| Compound | Space group | Method | Remark | Result |
|---|---|---|---|---|
| CrTaTe4 | P-6m2, no. 187 | DFT (r2SCAN) | doubtful: the cells may be in different spin or electronic states, so their differences needn't come from the stated change; another spin order may be lower | magnetic moment 2.09 μB per formula unit |
| Li2CuF5 | C2/c, no. 15 | DFT (r2SCAN) | - | net magnetic moment 0.00 μB/formula unit |
| Ca3Co2TiO8 | P21, no. 4 | DFT (r2SCAN) | - | total magnetic moment 0.01 μB/formula unit |
| Sc3VN4 | Cmmm | WC | other calculations of this phase find no net moment | magnetic moment 0.99 μB/formula unit |
| Li3UO4 | I4/mmm, no. 139 | hybrid DFT (HSE06) | other calculations of this phase find no net moment | total magnetic moment per formula unit 1.00 μB |
| Sr2MnZnO2SeS | P3m1, no. 156 | hybrid DFT (HSE06) | another spin order may be lower | magnetic moment 5.00 μB/formula unit |
| Al2CrS4 | I-4, no. 82 | DFT (r2SCAN) | - | total spin moment 0.00 μB per formula unit |
| ZnMn(BO3)2 | R-3, no. 148 | r2SCAN+rVV10 | - | net magnetic moment 0.00 μB per formula unit |